compound	space group	method	result
Zr8MoWGe6	I-42m	r2SCAN meta-GGA	unit cell volume 590.7 Å³; number of formula units Z 2
NiCo3O6	R3, #146	DFT (PBE)	unit cell volume (hexagonal axes) 264.4 Å³; number of atoms in the cell 30; volume per atom 8.813 Å³